formula & symmetry & system & theory & remark & result \\
\hline
R-3m CdCN2(11-20) on Fm-3m Na2S(110) & - & - & r²SCAN+rVV10 & - & work of separation W_sep 0.84 J m-2; minimum distance across the interface d_min 2.37 Å; interfacial dipole energy 0.22 eV \\
Mo₂Na₂O₇ & P-1, no. 2 & - & r2SCAN meta-GGA & - & effective mass of electrons 7.40 m_0 \\
F₆FeLiMn & P321, no. 150 & - & HSE06 hybrid DFT & - & calculated E_g (direct) 3.16 eV \\
BrClH₂O₂PbSr & Cm, no. 8 & uniaxial strain ε = +2% along [100] & r2SCAN meta-GGA & without LO-TO splitting & top zone-centre optical mode 3762 1/cm \\
Ca8PdN4 & F-43m & - & r2SCAN meta-GGA & - & effective mass of electrons 1.80 m_0 \\
BiO₆VZn₂ & P-1, no. 2 & Sn atom occupying a Bi lattice site (Sn_Bi), in the growth environment that most promotes this defect & r²SCAN with HSE06 band edges & further charges may be stable & formation energy with the Fermi level at midgap 1.19 eV \\
HfCu3S4 & P-43m & - & PET-OMat-S (machine-learned potential) & - & minimum optical phonon frequency ω_min at the Γ point (imaginary modes negative) 73.54 1/cm \\
B₆NbTa₄ & Cmmm, no. 65 & - & r2SCAN meta-GGA & metallic, and in good metals electrons carry most of the heat & B/G ratio 1.33; P-wave velocity V_P 6.96 km s⁻¹; v_t 4.27 km s⁻¹; average sound velocity 4.71 km s⁻¹; θ_D 637 K; minimal lattice thermal conductivity (k_min) 1.8 W m⁻¹ K⁻¹ \\